Simulation summary

crystal, symmetry, theory, result
fluorite-type Al2Pt, "Fm-3m, No. 225", DFT (LDA), volume of the unit cell 200.2 Å³; number of atoms in the cell 12; volume per atom 16.69 Å³
Ba3NiTa2O9 (barium nickel tantalum oxide), "P-3m1, No. 164", r2SCAN+D4, volume of the unit cell 202.2 Å³; number of formula units Z 1
layered CoLiO2, -, PBE0, volume of the unit cell (hexagonal axes) 94.80 Å³; number of atoms in the cell 12
SrZnSn2O6 (strontium zinc tin oxide), "R3, No. 146", hybrid DFT (HSE06), "volume of the unit cell (hexagonal axes, Z = 3) 443.1 Å³"
TaRhNi4, F-43m, r2SCAN+rVV10, volume of the unit cell 283.2 Å³; number of formula units Z 4
ZnBeTe2, I-42d, DFT (r2SCAN), volume of the unit cell 406.9 Å³; number of formula units Z 4
Fe2O5P, "I4_1md, No. 109", DFT (r2SCAN), volume of the unit cell (Z = 4) 357.4 Å³
ordered Ge0.5Si2.5N4, "F-43m, No. 216", PET-OMAD-S (machine-learned potential), volume of the unit cell 477.9 Å³; number of atoms in the cell 56
KTiTe2 (potassium titanium telluride), "R3m, No. 160", hybrid DFT (HSE06), volume of the unit cell (hexagonal axes) 371.9 Å³; number of formula units Z 3
Ba-Ni-Ga compound Ba2Ni3Ga, "Pmm2, No. 25", PET-OMat-S (machine-learned potential), volume of the unit cell 143.0 Å³; number of atoms in the cell 6
LaIrFeB2, I-4m2, DFT (LDA), volume of the unit cell 140.6 Å³; number of formula units Z 2
TaSi (tantalum silicide), "P-6m2, No. 187", r2SCAN+D3(BJ)-ATM, volume of the unit cell 31.45 Å³; number of formula units Z 1
HgAs2 (mercury arsenide), "Pna2_1, No. 33", hybrid DFT (HSE06), volume of the unit cell (12 atoms) 329.5 Å³; volume per atom 27.46 Å³
BiCo6InN2 (bismuth cobalt indium nitride), "P4/mmm, No. 123", PET-OMat-S (machine-learned potential), volume of the unit cell (10 atoms) 119.4 Å³
AlGa3N4 (aluminum gallium nitride), "P-43m, No. 215", DFT (PBEsol), volume of the unit cell 89.10 Å³; number of formula units Z 1
sellaite (MgF2), -, DFT (r2SCAN), volume of the unit cell 64.36 Å³; number of formula units Z 2; volume per atom 10.73 Å³
Ni3PtN (nickel platinum nitride), "Pm-3m, No. 221", PET-OMat-S (machine-learned potential), volume of the unit cell (5 atoms) 54.87 Å³
GdCo2Si2 (gadolinium cobalt silicide), "I4/mmm, No. 139", DFT (r2SCAN), volume of the unit cell (10 atoms) 146.2 Å³
SrMgF4, Cmc21, r2SCAN0, volume of the unit cell 313.7 Å³; number of atoms in the cell 24; volume per atom 13.07 Å³
Sr2CaSnSe4 (strontium calcium tin selenide), "P2/m, No. 10", PET-MAD-S 1.6 (machine-learned potential), volume of the unit cell 230.7 Å³; number of atoms in the cell 8
spinel Co3O4, -, LAK, volume of the unit cell 543.2 Å³; number of formula units Z 8; volume per atom 9.700 Å³
Nb2CN, "I4_1/amd, No. 141", HISS, volume of the unit cell (16 atoms) 171.7 Å³; volume per atom 10.73 Å³
Mg-Ni-Be compound Mg6Ni7Be16, "Fm-3m, No. 225", DFT (r2SCAN), volume of the unit cell 1249 Å³; number of atoms in the cell 116; volume per atom 10.77 Å³
Na3Fr2ICl4, "Cm, No. 8", hybrid DFT (HSE06), volume of the unit cell (20 atoms) 701.6 Å³